[r2SCAN+rVV10] Cs₂Ce₂NpS₆ [C2/m]: zz component of the Cs electric-field-gradient tensor in its principal axis system = -11.6 ×10²¹ V/m², asymmetry parameter η of the Cs EFG tensor = 0.10, Cs quadrupolar coupling magnitude = 0.964 MHz, highest Cs NQR frequency = 0.206 MHz
[r2SCAN+rVV10] RbCeGaS₄ [P2₁/m]: zz component of the Rb electric-field-gradient tensor in its principal axis system = 2.57 ×10²¹ V/m², asymmetry parameter η of the Rb EFG tensor = 0.57, Rb quadrupolar coupling magnitude = 8.30 MHz, highest Rb NQR frequency = 4.37 MHz, zz component of the Ga electric-field-gradient tensor in its principal axis system = -3.21 ×10²¹ V/m², asymmetry parameter η of the Ga EFG tensor = 0.64
[DFT (r2SCAN)] ZnBeF4 [I-4]: zz component of the Zn electric-field-gradient tensor in its principal axis system = 1.24 ×10²¹ V/m², asymmetry parameter η of the Zn EFG tensor = 0.00, Zn quadrupolar coupling magnitude = 3.65 MHz, highest Zn NQR frequency = 1.10 MHz, zz component of the Be electric-field-gradient tensor in its principal axis system = 0.008 ×10²¹ V/m², asymmetry parameter η of the Be EFG tensor = 0.00
[DFT (r2SCAN)] Al₃BC [P6₃/mmc]: zz component of the B electric-field-gradient tensor in its principal axis system = 0.55 ×10²¹ V/m², asymmetry parameter η of the B EFG tensor = 0.00, B quadrupolar coupling magnitude = 0.538 MHz, highest B NQR frequency = 0.269 MHz, zz component of the C electric-field-gradient tensor in its principal axis system = 0.13 ×10²¹ V/m², asymmetry parameter η of the C EFG tensor = 0.00
[r2SCAN+U] Tl₄Mn₃InF₁₂ [Im3̄m]: zz component of the In electric-field-gradient tensor in its principal axis system = 0.00 ×10²¹ V/m²
[DFT (r2SCAN)] La₂Zn₂N₃ [C2/m]: zz component of the La electric-field-gradient tensor in its principal axis system = -12.7 ×10²¹ V/m², asymmetry parameter η of the La EFG tensor = 0.32, La quadrupolar coupling magnitude = 63.1 MHz, highest La NQR frequency = 13.4 MHz, zz component of the Zn electric-field-gradient tensor in its principal axis system = 4.62 ×10²¹ V/m², asymmetry parameter η of the Zn EFG tensor = 0.08
[r2SCAN+rVV10] Cs₂SrCdSb₂ [Pmc2₁]: zz component of the Sr electric-field-gradient tensor in its principal axis system = 1.76 ×10²¹ V/m², asymmetry parameter η of the Sr EFG tensor = 0.27, Sr quadrupolar coupling magnitude = 13.0 MHz, highest Sr NQR frequency = 2.15 MHz, zz component of the Cd electric-field-gradient tensor in its principal axis system = -3.96 ×10²¹ V/m², asymmetry parameter η of the Cd EFG tensor = 0.86
[DFT (r2SCAN)] MnIr₅Ga₄ [P4/mmm]: zz component of the Mn electric-field-gradient tensor in its principal axis system = 1.79 ×10²¹ V/m², asymmetry parameter η of the Mn EFG tensor = 0.00, Mn quadrupolar coupling magnitude = 14.3 MHz, highest Mn NQR frequency = 4.28 MHz
[DFT (r2SCAN)] ZrIr [P2₁/m]: zz component of the Zr electric-field-gradient tensor in its principal axis system = 4.74 ×10²¹ V/m², asymmetry parameter η of the Zr EFG tensor = 0.56, Zr quadrupolar coupling magnitude = 20.2 MHz, highest Zr NQR frequency = 5.74 MHz
[DFT (r2SCAN)] Ti5Si3O [P63/mcm]: zz component of the Si electric-field-gradient tensor in its principal axis system = 4.00 ×10²¹ V/m², asymmetry parameter η of the Si EFG tensor = 0.79, zz component of the O electric-field-gradient tensor in its principal axis system = -2.06 ×10²¹ V/m², asymmetry parameter η of the O EFG tensor = 0.00, O quadrupolar coupling magnitude = 1.27 MHz, highest O NQR frequency = 0.382 MHz
[DFT (r2SCAN)] Hf2CrCo3 [R-3m]: zz component of the Hf electric-field-gradient tensor in its principal axis system = 3.51 ×10²¹ V/m², asymmetry parameter η of the Hf EFG tensor = 0.00, Hf quadrupolar coupling magnitude = 286 MHz, highest Hf NQR frequency = 61.2 MHz, zz component of the Cr electric-field-gradient tensor in its principal axis system = -2.73 ×10²¹ V/m², asymmetry parameter η of the Cr EFG tensor = 0.00
[DFT (r2SCAN)] Sr₂Rh₄GeSb₃ [P4̄m2]: zz component of the Sr electric-field-gradient tensor in its principal axis system = 1.10 ×10²¹ V/m², asymmetry parameter η of the Sr EFG tensor = 0.28, Sr quadrupolar coupling magnitude = 8.15 MHz, highest Sr NQR frequency = 1.35 MHz, zz component of the Ge electric-field-gradient tensor in its principal axis system = -8.64 ×10²¹ V/m², asymmetry parameter η of the Ge EFG tensor = 0.00